DFT-r2SCAN gives europium-151 Mössbauer spectra of monoclinic Eu1 Hf1 O7 Si2 (C2) an isomer shift at Eu nuclei (EuF3 standard) of -12.9 mm/s, a Eu Mössbauer quadrupole coupling constant e²qQ of 34.33 mm/s, a europium electric field gradient (Vzz) of 27.3 ×10²¹ V/m² and a ηQ(Eu) of 0.65.